DFT results

Calculations on Hf2TiRh5 intermetallic (Pbam) with r2SCAN yield a resistivity times mean free path along worst axis of 21.9 ×10⁻¹⁶ Ω m².
Calculations on 4H-SnSe2 (P63mc) (at 600 K) with r2SCAN+rVV10 yield a cubic forces at classical thermal displacements percent of harmonic of 24, a four phonon percent of heat carrying phonons scattering of 9 and a tunnelling percent of conductivity of 3.
Calculations on HoCrCoSi2 (holmium chromium cobalt silicide) (P4/nmm) with r2SCAN (remark: 4f moments left out) yield a net moment of 0.0 μB per atom.
With HSE06, we obtain for Cd4HgSeTe4 (I-4) (under uniaxial strain of +1.2% in the [110] direction) a lattice constant c of 6.438 Å, a density of 6.038 g/cm³, a mean distance to the nearest neighbour of 2.760 Å, a shortest distance from Se to its first shell of neighbours of 2.682 Å, a longest distance from Se to its first shell of neighbours of 2.685 Å and a mean transverse strain of -0.431 %.
Calculations on a (10-11) slab of Ca4Zn2Al intermetallic (R-3m) (t_film = 8.7 Å) with LDA yield a work function of 2.7 eV.
With r2SCAN, we obtain for CrCoRh2 intermetallic (Pmmm) a states at the Fermi level of 0.80 per eV per atom.
Calculations on BaGdAgS3 (Cmcm) (at 300 K) with r2SCAN+rVV10 yield a frequency below which heat is carried (50%) of 45 cm-1 and a frequency below which heat is carried (90%) of 109 cm-1.
With HSE06, we obtain for Cs4NpS4 (cesium neptunium sulfide) (I-42m) a calculated band gap of 2.9 eV.